| crystal | symmetry | functional | remark | result |
|---|---|---|---|---|
| Cd4SeTe3 | I-42m, no. 121 | Stillinger-Weber (force field) | - | unit-cell volume (16 atoms) 517.0 Å³; volume per atom 32.31 Å³ |
| YCuP2S6 | P-31c, no. 163 | r2SCAN+D3(BJ) | - | unit-cell volume (20 atoms) 421.3 Å³ |
| MgH2OCl2 | Pnma, no. 62 | r2SCAN | - | unit-cell volume (24 atoms) 363.3 Å³ |
| CsAu | Pm-3m | r2SCAN | - | unit-cell volume (Z = 1) 78.39 Å³ |
| WTiC2 | P-6m2, no. 187 | MACE-MPA-0 (machine-learned potential) | - | unit-cell volume 48.03 Å³; number of atoms in the cell 4 |
| PtAu | P4/mmm, no. 123 | PBE | - | unit-cell volume 33.42 Å³; number of atoms in the cell 2; volume per atom 16.71 Å³ |
| rock-salt AgCl | Fm-3m | PBE+D3 | - | unit-cell volume 170.4 Å³; number of atoms in the cell 8; volume per atom 21.31 Å³ |
| V2Sn3Te10 | C2/m | r2SCAN | doubtful | unit-cell volume (30 atoms) 925.9 Å³; volume per atom 30.86 Å³ |
| Zr8Ta3SbO26 | C2, no. 5 | r2SCAN | - | unit-cell volume (Z = 2) 820.8 Å³ |
| Mg2Au3AgHg3 | Cm | MACE-MPA-0 (machine-learned potential) | - | unit-cell volume 352.0 Å³; number of atoms in the cell 18 |
| NaInS2 | R-3m, no. 166 | HSE06 | - | unit-cell volume (hexagonal axes) 251.5 Å³; number of atoms in the cell 12 |
| Sc3SbSTe5 | R3m, no. 160 | rev-vdW-DF2 | - | unit-cell volume (hexagonal axes) 868.3 Å³; number of atoms in the cell 30; volume per atom 28.94 Å³ |
| CsCl-type SnSb | - | r2SCAN | - | unit-cell volume (2 atoms) 54.16 Å³ |
| HfTeH2 | R3m, no. 160 | rev-vdW-DF2 | - | unit-cell volume (hexagonal axes, Z = 3) 164.6 Å³ |
| Cd5ZnS6 | Cm, no. 8 | PET-OMat-S (machine-learned potential) | - | unit-cell volume 601.4 Å³; number of formula units Z 2 |
| HfTa3Mn2Au18 | I4mm, no. 107 | r2SCAN | - | unit-cell volume 849.9 Å³; number of atoms in the cell 48 |
| LiNbPt2 | P4/mmm | BEEF-vdW | - | unit-cell volume (Z = 1) 59.72 Å³ |
| Zr4SnN3 | P63/mmc | r2SCAN | - | unit-cell volume (16 atoms) 234.2 Å³; volume per atom 14.64 Å³ |
| CaC2-type BaO2 | - | r2SCAN | - | unit-cell volume 99.51 Å³; number of atoms in the cell 6 |
| rock-salt BaSe | Fm-3m | rev-vdW-DF2 | - | unit-cell volume (Z = 4) 287.4 Å³ |
| Ag7(SeO4)4 | C2 | r2SCAN | - | unit-cell volume 804.6 Å³; number of atoms in the cell 54 |
| Pt13Cu2Zn5 | P2/m, no. 10 | r2SCAN | - | unit-cell volume 288.2 Å³; number of atoms in the cell 20 |
| In | I4_1/amd, no. 141 | PBEsol | - | unit-cell volume 106.3 Å³; number of atoms in the cell 4 |
| Cr2VWO8 | C2/m, no. 12 | PBE+U | - | unit-cell volume (Z = 2) 253.7 Å³ |
| AuGe2 | C2/c, no. 15 | HSE06 | - | unit-cell volume 222.6 Å³; number of formula units Z 4 |
| ZrVNb2N4 | P3m1, no. 156 | MACE-MPA-0 (machine-learned potential) | - | unit-cell volume (Z = 1) 85.43 Å³ |
| YAgS2 | P-42_1m, no. 113 | PET-MAD-S 1.6 (machine-learned potential) | - | unit-cell volume (Z = 2) 175.5 Å³ |
| RhPt2Sn2 | P-3m1, no. 164 | r2SCAN | - | unit-cell volume 95.73 Å³; number of atoms in the cell 5; volume per atom 19.15 Å³ |
| γ′-TiNi3 | - | AM05 | - | unit-cell volume 44.90 Å³; number of formula units Z 1 |
| Y2Be2[B2O6(OH)](OH)3 | P2_1, no. 4 | r2SCAN+rVV10 | - | unit-cell volume 321.6 Å³; number of formula units Z 2 |
| Pd12InSn3 | P4/mmm, no. 123 | r2SCAN | - | unit-cell volume (16 atoms) 256.2 Å³; volume per atom 16.01 Å³ |
| BaAl2ZrO6 | P4/mmm, no. 123 | rigid-ion Morse (force field) | - | unit-cell volume (Z = 1) 105.6 Å³; volume per atom 10.56 Å³ |